First-principles data

* ReSTe [F-43m, cubic]: PET-OMAD-S (machine-learned potential) aggregate compressional wave velocity V_P 3.877 km/s, speed of sound (shear waves, polycrystal) 2.057 km/s, θ_D from the mean sound velocity 247.7 K
* ReMn2Ga [Fm-3m]: MACE-MPA-0 (machine-learned potential) aggregate compressional wave velocity V_P 5.091 km/s, speed of sound (shear waves, polycrystal) 2.369 km/s, θ_D from the mean sound velocity 336.9 K